DFT results

Cr(SeO3)2 (P21/c)
functional: r2SCAN+U
energy above hull: 0.0 meV/atom
density: 3.92 g/cm³

Sr3Ga2Ge2 (Immm)
functional: r2SCAN
plasma frequency: 2.44 eV
rms Fermi velocity: 4.89 ×10⁵ m/s
resistivity times mean free path: 42.3 ×10⁻¹⁶ Ω m²
lowest plasma frequency: 0.98 eV
highest plasma frequency: 3.08 eV
resistivity times mean free path along best axis: 25.4 ×10⁻¹⁶ Ω m²

Mg2GeSiN4 (Pmn21), calculated at 600 K
functional: r2SCAN
lattice thermal conductivity within one 100 nm grain (a): 18 W/(m K)
lattice thermal conductivity within one 100 nm grain (b): 9.2 W/(m K)
lattice thermal conductivity within one 100 nm grain (c): 15 W/(m K)

C3H4KN3O4 (C2/m)
functional: r2SCAN+SOC
r2SCAN gap with the coupling: 5.00 eV

SrZrGe2O7 (C2)
functional: r2SCAN
shear modulus: 52.0 GPa
Young's modulus: 136 GPa
Poisson ratio: 0.31
density: 4.72 g/cm³
hydrostatic bulk modulus: 113 GPa
universal anisotropy index: 1.3

BaCa2Pd2 (C2/m)
functional: r2SCAN
reflectance (450 nm): 41 %
reflectance (550 nm): 44 %
reflectance (633 nm): 52 %
reflectance (650 nm): 53 %

Na3Cd2SbO6 (C2/m)
functional: r2SCAN
formation energy: -1.67 eV/atom

Ca3P4 (Fdd2), electrons
functional: r2SCAN+SOC
remark: The undoped crystal's own electrons and holes change the coefficient by 10 μV/K or more up to 10¹⁸ per cm³ at 900 K, and the second set's often at heavier doping and lower temperature too. Those values hang on the gap, and on giving electrons and holes the same relaxation time. r2SCAN usually makes a gap too narrow. HSE06 gives these bands a gap of 1.47 eV
highest power factor over relaxation time (300 K): 15 ×10¹⁰ W/(m K² s)
highest power factor over relaxation time (600 K): 32 ×10¹⁰ W/(m K² s)
highest power factor over relaxation time (900 K): 43 ×10¹⁰ W/(m K² s)